Simulation summary

With WC, we obtain for K2TaNbS6 (P4/mmm) a cell volume of 224.1 Å³, a number of formula units Z of 1 and a volume per atom of 22.41 Å³. Calculations on CaNaSCl (R3m) with optPBE-vdW yield a cell volume (hexagonal axes, Z = 3) of 295.5 Å³. With HSE06, we obtain for Y8MnFe4Sc3O24 (Cc) a cell volume (Z = 4) of 1851 Å³. Calculations on CsGdHgSe3 (Cmcm) with LDA yield a cell volume (24 atoms) of 701.8 Å³. With r²SCAN, we obtain for SrCa2MgSn2 (Pmm2) a cell volume (Z = 1) of 190.3 Å³. With HSE06+D3, we obtain for As15Te2S16Br15 (P1) a cell volume (48 atoms) of 1191 Å³ and a volume per atom of 24.82 Å³. Calculations on Ba2Cu3S5 (Cmmm) with r²SCAN yield a cell volume of 479.9 Å³ and a number of atoms in the cell of 20. Calculations on MgLi2SiSe4 (I-42m) with HISS+SOC yield a cell volume (16 atoms) of 371.1 Å³. Calculations on CrFe3PtNi (Pm) with PBEsol (remark: doubtful) yield a cell volume (Z = 1) of 70.46 Å³ and a volume per atom of 11.74 Å³. With PBE, we obtain for Sn3HfF10 (Pmmm) a cell volume of 196.3 Å³, a number of formula units Z of 1 and a volume per atom of 14.02 Å³. With PBEsol, we obtain for Sr4PtO6 (R-3c) a cell volume (hexagonal axes, Z = 6) of 959.6 Å³ and a volume per atom of 14.54 Å³. With r²SCAN, we obtain for Sr2Mn2OS2F2 (I4/mmm) a cell volume of 303.6 Å³ and a number of atoms in the cell of 18. Calculations on Sc4Fe4Si3Ge (Pm) with PET-OMat-S (machine-learned potential) yield a cell volume of 179.2 Å³, a number of formula units Z of 1 and a volume per atom of 14.93 Å³. Calculations on TeSeO4 (Pmc21) with SevenNet-0+D3(BJ) (machine-learned potential) (remark: doubtful: it relaxed to a cell whose proportions differ from the given one's by over 8%) yield a cell volume (Z = 2) of 170.2 Å³. With r²SCAN, we obtain for Lu2Co11Zn6 (R-3m) a cell volume (hexagonal axes, 57 atoms) of 762.1 Å³ and a volume per atom of 13.37 Å³. Calculations on Sc2MnGeTe5 (P3m1) with rev-vdW-DF2 yield a cell volume of 249.2 Å³ and a number of atoms in the cell of 9. Calculations on Na2BePbP2 (P3m1) with LDA yield a cell volume of 124.2 Å³ and a number of atoms in the cell of 6. With r2SCAN+rVV10, we obtain for YTe2S (Cmcm) a cell volume of 427.8 Å³ and a number of formula units Z of 4. Calculations on Ru (Fmm2) with LDA yield a cell volume of 159.2 Å³, a number of atoms in the cell of 12 and a volume per atom of 13.26 Å³. Calculations on YTaN2 (P63/mmc) with r²SCAN yield a cell volume of 96.40 Å³ and a number of formula units Z of 2. Calculations on Ta4Mn (I4/m) with PBEsol yield a cell volume (10 atoms) of 162.0 Å³. Calculations on Na3InCl6 (R3) with PET-OMat-S (machine-learned potential) yield a cell volume (hexagonal axes) of 784.3 Å³ and a number of atoms in the cell of 30. Calculations on TiVO4 (Cmmm) with PET-OMat-S (machine-learned potential) yield a cell volume (12 atoms) of 126.2 Å³ and a volume per atom of 10.52 Å³. With HSE06, we obtain for Sc2RuP (Amm2) a cell volume of 139.8 Å³ and a number of formula units Z of 2. Calculations on In8Te3Se3S2 (Pm) with PET-MAD-S 1.6+D3(BJ) (machine-learned potential) yield a cell volume (16 atoms) of 492.3 Å³. Calculations on La2AlInO6 (R-3) with SevenNet-0+D3(BJ) (machine-learned potential) yield a cell volume (hexagonal axes, 30 atoms) of 375.6 Å³. With r2SCAN+U+rVV10, we obtain for Fr2KMoCl6 (Fm-3m) a cell volume (Z = 4) of 1260 Å³ and a volume per atom of 31.49 Å³. Calculations on La5Zn2Sn (I4/mcm) with PET-OMat-S (machine-learned potential) yield a cell volume of 985.4 Å³ and a number of formula units Z of 4. Calculations on SnGe2Te3 (Cm) with LDA yield a cell volume of 331.8 Å³ and a number of atoms in the cell of 12. With r²SCAN, we obtain for ZrNiCu2 (Cmcm) a cell volume of 224.2 Å³, a number of atoms in the cell of 16 and a volume per atom of 14.01 Å³. Calculations on BaPbSe2 (R-3m) with r2SCAN+rVV10 yield a cell volume (hexagonal axes) of 389.5 Å³ and a number of atoms in the cell of 12. With r²SCAN, we obtain for NaZrO3 (C2/m) a cell volume of 266.1 Å³ and a number of atoms in the cell of 20.